At the r²SCAN level, Pu2(CN2)3 in #12 shows a phonon entropy S_ph(50 K) of 22 J/(mol K), a phonon entropy S_ph(100 K) of 68 J/(mol K), a phonon entropy S_ph(200 K) of 154 J/(mol K), a phonon entropy S_ph(298 K) of 222 J/(mol K), a phonon entropy S_ph(600 K) of 366 J/(mol K) and a phonon entropy S_ph(1000 K) of 490 J/(mol K).

At the r²SCAN+U level, CuCoAlO4 in #91 shows a phonon entropy S_ph(50 K) of 2.8 J/(mol K), a phonon entropy S_ph(100 K) of 16.8 J/(mol K), a phonon entropy S_ph(200 K) of 60.2 J/(mol K), a phonon entropy S_ph(298 K) of 104.3 J/(mol K), a phonon entropy S_ph(600 K) of 206.5 J/(mol K) and a phonon entropy S_ph(1000 K) of 291.2 J/(mol K).